First-principles data

## V$_{2}$MoIr (Fm-3m)
HSE results
unit cell volume: 218.8 Å³
number of atoms in the cell: 16

## CaCO3 (C2)
r²SCAN results
volume of the unit cell: 747.6 Å³
number of atoms in the cell: 60

## Zr$_{2}$Ag$_{3}$ (P4/nmm)
MACE-MPA-0 (machine-learned potential) results
unit cell volume (10 atoms): 195.7 Å³
volume per atom: 19.57 Å³

## YCuO3 (Pnma)
SCAN results
conventional cell volume (20 atoms): 224.2 Å³

## Sr$_{2}$AuSi$_{3}$ (Fddd)
r²SCAN results
unit cell volume: 2263 Å³
number of formula units Z: 16

## Ni$_{4}$Cu$_{5}$Sn$_{3}$ (P3m1)
SevenNet-0 (machine-learned potential) results
unit cell volume (Z = 1): 164.0 Å³
volume per atom: 13.67 Å³

## Ba4Au3 (C2/m)
r²SCAN results
cell volume V (14 atoms): 593.1 Å³

## Ba$_{3}$Ca$_{2}$Bi$_{3}$ (P6$_{3}$/mcm)
r2SCAN+rVV10 results
cell volume: 622.1 Å³
number of formula units Z: 2

## In$_{2}$GaP$_{2}$As (P3m1)
r²SCAN results
volume of the unit cell (Z = 1): 148.7 Å³
volume per atom: 24.79 Å³

## Rb$_{2}$NaInICl$_{3}$ (Pm)
GGA-PBEsol results
unit cell volume (8 atoms): 273.8 Å³

## Ru$_{3}$Co$_{3}$CuNi (Pmm2)
r²SCAN results
remark: doubtful
unit-cell volume: 96.74 Å³
number of atoms in the cell: 8

## K$_{3}$Ta$_{2}$NbO$_{9}$ (P4/mmm)
GGA-PBEsol results
unit cell volume (15 atoms): 189.9 Å³

## Sr$_{2}$AlSbO$_{6}$ (Fm-3m)
r²SCAN results
cell volume V: 469.2 Å³
number of formula units Z: 4

## BiAlO$_{2}$S (P4mm)
GGA-PBEsol results
unit-cell volume: 75.87 Å³
number of formula units Z: 1

## Al4TeSeS2 (No. 42)
GGA-PBEsol results
remark: doubtful: it relaxed to a cell whose proportions differ from the given one's by over 8%
unit cell volume: 722.3 Å³
number of atoms in the cell: 32
volume per atom: 22.57 Å³

## CsNaMg$_{2}$Sb$_{2}$ (C2/m)
GGA-PBEsol results
unit-cell volume: 380.5 Å³
number of formula units Z: 2